First-principles data

formula, space group, case, functional, remark, result, measured
BaBi₄Cu₃O₁₂, #204, -, r²SCAN+U, -, states at Fermi level with spin-orbit coupling 0.12 per eV per atom, -
LaMg₆Ag, #166, -, DFT-r2SCAN, -, mean Bader basin volume (La) 30.5 Å³; mean Bader basin volume (Mg) 19.8 Å³; mean Bader basin volume (Ag) 44.2 Å³, -
BaMn₂Si₂O₇, #15, -, r²SCAN+U, -, gap slope with pressure 9.9 meV/GPa; calculated gap slope with log volume -0.65 eV; calculated least direct gap slope with log volume -1.39 eV; log moment slope with log volume 0.04; hydrostatic bulk modulus 65.3 GPa, -
LaSnO, P4/nmm, -, DFT-HSE06, -, calculated band gap with spin-orbit coupling 0.00 eV, -
InGa₃Te₃S, #156, "+2% (0001) biaxial strain, out-of-plane dimension fixed", DFT (LDA), -, calculated band gap 0.28 eV, -
Ba₂ThTcO₆, #225, -, r²SCAN shifted to the HSE06 gap, -, onset of direct absorption at 10 per μm 3.59 eV; direct absorption at 589 nm 0.00 per μm; efficiency of an ideal solar cell 0.5 μm thick by direct absorption 0.9 %, -
Nb8Ag, I4/mmm, "+1% biaxial strain in the (001) plane, other dimensions held", MVS, -, density of states within about 0.2 eV of the Fermi level 0.955 states/eV per atom, -
CaHfBr6, P-31m, -, r²SCAN+rVV10, -, volume 34.0 Å³ per atom, -
AlN, #31, -, DFT-r2SCAN, -, "electronic permittivity 4.16; lowest optical vibration at Γ 159 cm⁻¹; highest vibration at Γ, with the longitudinal shift 948 cm⁻¹; mean frequency of the polar vibrations 642 cm⁻¹", AlN (P63mc): electronic permittivity 4.6
As₂O₃, #4, -, r²SCAN and r²SCAN+rVV10, signs depend on the cell's orientation, electrons' part of the Pockels coefficient (r22) 0.22 pm/V; electrons' part of the Pockels coefficient (r12) 0.03 pm/V; electrons' part of the Pockels coefficient (r32) -0.04 pm/V; electrons' part of the Pockels coefficient (r61) 0.02 pm/V; electrons' part of the Pockels coefficient (r52) 0.09 pm/V; electrons' part of the Pockels coefficient (r63) 0.08 pm/V, -
LuN₂, #225, -, PBEsol+SOC, -, density of states within about 0.2 eV of the Fermi level 1.264 states/eV per atom, -
ZrPdSi, #62, -, HSE06 with spin–orbit coupling, -, "undoped Seebeck coefficient (a, 300 K) 19 μV/K; undoped Seebeck coefficient (a, 600 K) 38 μV/K; undoped Seebeck coefficient (a, 900 K) 37 μV/K; undoped Seebeck coefficient (b, 300 K) -18 μV/K; undoped Seebeck coefficient (b, 600 K) -28 μV/K; undoped Seebeck coefficient (b, 900 K) -28 μV/K", -
AgScSbS₄, #74, -, DFT-r2SCAN, -, states at Fermi level with spin-orbit coupling 0.31 per eV per atom, -
TiV₃W₄, #47, -, DFT-r2SCAN, "metallic, and in good metals electrons carry most of the heat", bulk over shear modulus 4.74; longitudinal sound speed 4.84 km/s; transverse sound speed 1.97 km/s; mean sound speed 2.22 km/s; Debye temperature 270 K; minimum lattice thermal conductivity 0.81 W/(m K), -
Tl₅Zr₂F₁₃, #12, -, DFT-r2SCAN, -, "electrons per atom (filled shells, Tl 6s) 1.9; band centre from the valence band top (filled shells, Tl 6s) -1.70 eV; electrons per atom (filled shells, Tl 6p) 0.4; band centre from the valence band top (filled shells, Tl 6p) -2.99 eV; electrons per atom (filled shells, Zr 4d) 1.5; band centre from the valence band top (filled shells, Zr 4d) -3.88 eV", -
O3-NaScO2, R-3m, -, DFT-r2SCAN, -, highest polar longitudinal frequency 659 cm-1, -